First-principles data

According to r²SCAN+U+rVV10, NiFe₂Cl₈ in #12 has a ΔE_hull of 70 meV atom⁻¹ and a theoretical density of 2.77 g/cc.

At the DFT-r2SCAN level, Li₈SbS₆ in #148 shows an average QTAIM charge of Li of 0.89 e, an average QTAIM charge of Sb of 1.51 e and an average QTAIM charge of S of -1.43 e.

At the DFT-r2SCAN level, Pr₃Si₂O₇Cl₃ in #4 shows a shortest Si–O bond length of 1.60 Å, a shortest Pr–O bond length of 2.34 Å and a shortest Pr–Cl bond length of 2.85 Å.

According to r²SCAN+U, HfVO₃ in #148 has a largest atom-resolved magnetic moment of 2.22 μ_B, a saturation magnetisation μ_0M_s of 0.00 T and a FM stabilisation energy against the most favourable competing order of -113 meV per magnetic atom.

According to DFT-r2SCAN, La₅AuSn₂ in #55 has a Sn-site Vzz of -4.74 ×10²¹ V/m² and an asymmetry parameter of the electric field gradient at Sn of 0.86.

According to DFT-r2SCAN, Li₂PdGa in #216 has an ε″ (interband, 3 eV) of 4.3 and an ε″ (interband, 5 eV) of 6.2.

According to LDA (VWN), BaAu₂P₄ in #139 has a N(E) within ~0.2 eV of EF of 0.407 states/eV per atom.

At the DFT-r2SCAN level, Y₄SnCBi in #63 shows a modulus of rigidity (G) of 39.9 GPa, a Young modulus of 100 GPa, a Poisson's ratio σ of 0.26, a theoretical density of 6.25 g/cc, an inverse volume compressibility of 69.2 GPa and an AU of 0.93.